Calculated properties

Within DFT-r2SCAN, FeNi2 in Pnma is found to have a volume of the unit cell of 132.0 Å³ and a number of atoms in the cell of 12.
BaSrMgB2O6 in Cm was studied in r2SCAN+D3(BJ), where its cell volume (22 atoms) equals 259.8 Å³.
Within DFT-r2SCAN, Mn3FeIr6 in P4/mmm is found to have a unit cell volume of 273.4 Å³ and a number of formula units Z of 2.
Within vdW-DF2, MgMoSe4 in P2/c is found to have a unit-cell volume (Z = 2) of 309.9 Å³.
Si5CSn4 in P1 was studied in DFT-PBE, where its unit-cell volume equals 230.7 Å³ and its number of atoms in the cell equals 10.
Within DFT-r2SCAN, RuPdSi2 in P4/mmm is found to have a unit cell volume of 52.71 Å³ and a number of atoms in the cell of 4.
Within DFT-r2SCAN, ZrGaSi2 in Pmma is found to have a unit cell volume of 1415 Å³ and a number of formula units Z of 20.
Within vdW-DF-cx, FeO in Fm-3m is found to have a conventional cell volume (8 atoms) of 75.12 Å³.
LiFeO2 in P6_3mc was studied in MACE-MPA-0 (machine-learned potential) (remark: not the ground state), where its conventional cell volume equals 78.89 Å³ and its number of formula units Z equals 2.
Zr16Cd5Ga5N8 in P-6m2 was studied in DFT-r2SCAN, where its unit cell volume (34 atoms) equals 574.6 Å³ and its volume per atom equals 16.90 Å³.
GeClF3 in Cmc2_1 was studied in r2SCAN+D4, where its unit cell volume equals 381.6 Å³, its number of formula units Z equals 4 and its volume per atom equals 19.08 Å³.
Within DFT (LDA), Li2SiN2 in I4/mmm is found to have a unit-cell volume (10 atoms) of 129.5 Å³ and a volume per atom of 12.95 Å³.
AuGa2 in Fm-3m was studied in LAK, where its unit-cell volume equals 240.4 Å³, its number of formula units Z equals 4 and its volume per atom equals 20.03 Å³.
Within r2SCAN+rVV10, CaSbBr in P4/nmm is found to have a unit cell volume (6 atoms) of 163.7 Å³ and a volume per atom of 27.29 Å³.
SrSi in Cmcm was studied in SevenNet-0 (machine-learned potential), where its cell volume V (8 atoms) equals 223.1 Å³.
Hf2MoCu in P4/mmm was studied in TM, where its unit cell volume (Z = 1) equals 68.90 Å³.